Calculated properties

Task: estimate the r²SCAN+U, scaled to measurement result for RbKZnI4 in P21/m.
Answer: Eem(Mn²⁺) from r²SCAN+U 2.29 eV

Task: estimate the r²SCAN+U, scaled to measurement result for PbFCl-type SrIF.
Answer: Eem(Mn²⁺) from r²SCAN+U 1.97 eV